Computed values

Calculations on VRuP (#11) with r2SCAN yield an energy above hull of 40 meV/atom, a cohesive energy of 5.54 eV/atom, a states at Fermi level of 0.43 per eV per atom, an unenhanced Sommerfeld coefficient of 3.06 mJ/(mol K²) and a density of 7.64 g/cm³.

With r2SCAN, we obtain for Mg3S2Se (Immm) a lowest optical phonon at the zone centre (negative if imaginary) of 126.3 cm⁻¹, a mean linear thermal expansion coefficient at 300 K of 15.73 10⁻⁶/K, a mean Grüneisen parameter at 300 K of 1.740, a heat capacity at constant pressure at 300 K of 140.40 J/(mol K) and an entropy at 298.15 K of 165.90 J/(mol K).

With r²SCAN+rVV10, we obtain for C4H14MnN8O6 (#2) an isochoric heat capacity (50 K) of 73 J/(mol K), an isochoric heat capacity (100 K) of 158 J/(mol K), an isochoric heat capacity (200 K) of 267 J/(mol K), an isochoric heat capacity (298 K) of 356 J/(mol K), an isochoric heat capacity (600 K) of 538 J/(mol K) and an isochoric heat capacity (1000 K) of 653 J/(mol K).

With r2SCAN, we obtain for SrLa2Ru (#160) an energy above hull of 56 meV/atom, a cohesive energy of 4.17 eV/atom, a states at Fermi level of 0.50 per eV per atom, an unenhanced Sommerfeld coefficient of 4.76 mJ/(mol K²) and a density of 5.08 g/cm³.

Calculations on Ta3MnRu4 (#47) with r2SCAN yield an energy above hull of 5 meV/atom, a cohesive energy of 6.96 eV/atom, a states at Fermi level of 0.40 per eV per atom, an unenhanced Sommerfeld coefficient of 7.52 mJ/(mol K²), a density of 13.59 g/cm³ and a formation energy with spin-orbit coupling of -0.432 eV/atom.

Calculations on monocalcium aluminate (CaAl2O4) (#173) with r2SCAN yield a vibrational entropy (50 K) of 6.3 J/(mol K), a vibrational entropy (100 K) of 25.9 J/(mol K), a vibrational entropy (200 K) of 72.1 J/(mol K), a vibrational entropy (298 K) of 114.1 J/(mol K), a vibrational entropy (600 K) of 211.4 J/(mol K) and a vibrational entropy (1000 K) of 294.7 J/(mol K). When CaAl2O4 (P21/c) is measured, the standard entropy is 114 J/(mol K) (298 K).

Calculations on WNi4Ir (F-43m) with r2SCAN yield an energy above hull of 62 meV/atom, a cohesive energy of 5.70 eV/atom, a states at Fermi level of 0.85 per eV per atom, an unenhanced Sommerfeld coefficient of 11.94 mJ/(mol K²), a density of 14.49 g/cm³ and a formation energy with spin-orbit coupling of -0.079 eV/atom.

With r2SCAN, we obtain for YPt2Zn3 (P6/mmm) an energy above hull of 0.0 meV/atom, a cohesive energy of 4.12 eV/atom, a states at Fermi level of 0.44 per eV per atom, an unenhanced Sommerfeld coefficient of 6.18 mJ/(mol K²), a density of 10.99 g/cm³ and a formation energy with spin-orbit coupling of -0.786 eV/atom.

Calculations on NiPt5Rh2 (I4/mmm) with PBEsol+DMFT yield an electronic heat capacity coefficient γ of 41.416 mJ/(mol K²).

Calculations on Pd3Ag2S (P4132) with r2SCAN yield a vibrational entropy (50 K) of 44.4 J/(mol K), a vibrational entropy (100 K) of 107.4 J/(mol K), a vibrational entropy (200 K) of 192.6 J/(mol K), a vibrational entropy (298 K) of 247.8 J/(mol K), a vibrational entropy (600 K) of 349.2 J/(mol K) and a vibrational entropy (1000 K) of 424.8 J/(mol K).

With r²SCAN+rVV10, we obtain for thorium triselenide (ThSe3) (#11) an isochoric heat capacity (50 K) of 42.4 J/(mol K), an isochoric heat capacity (100 K) of 74.0 J/(mol K), an isochoric heat capacity (200 K) of 91.6 J/(mol K), an isochoric heat capacity (298 K) of 96.0 J/(mol K), an isochoric heat capacity (600 K) of 98.8 J/(mol K) and an isochoric heat capacity (1000 K) of 99.6 J/(mol K).

With r2SCAN, we obtain for Sc2ZrRh3Si3 (#38) an energy above hull of 34 meV/atom, a cohesive energy of 6.03 eV/atom, a states at Fermi level of 0.48 per eV per atom, an unenhanced Sommerfeld coefficient of 10.08 mJ/(mol K²) and a density of 6.71 g/cm³.